Computed values

According to rev-vdW-DF2, Nd3Ni13B2 in P6/mmm (remark: 4f moments left out) has a Ni spin magnetic moment ms of 0.24 μB.